Computed values

crystal, space group, theory, result
La3ZnN, Pm-3m, r2SCAN+rVV10, convex hull distance ΔE_hull 55 meV/atom; E_coh 4.60 eV per atom; density of states at the Fermi level 0.78 per eV per atom; bare Sommerfeld coefficient 9.15 mJ/(mol K²); ρ 6.37 g/cm³
ThNpS2, R-3m, r2SCAN, convex hull distance ΔE_hull 0.0 meV/atom; E_coh 6.11 eV per atom; density of states at the Fermi level 0.61 per eV per atom; bare Sommerfeld coefficient 5.80 mJ/(mol K²); ρ 9.70 g/cm³; spin-orbit-corrected formation energy per atom -2.011 eV per atom